1. potassium sodium chromium oxide (K₂NaCrO₄) (I4̄, #82): HSE calculated electronic band gap 2.49 eV
2. ordered TiSe₁.₅S₀.₅ (Pm, #6): r2SCAN+rVV10 vertical distance between the top and bottom atoms of a layer 3.09 angstrom, layer strain upon isolation from the bulk 0.0 %, interlayer spacing in the crystal 6.03 angstrom, closest atomic contact between neighboring layers 3.58 angstrom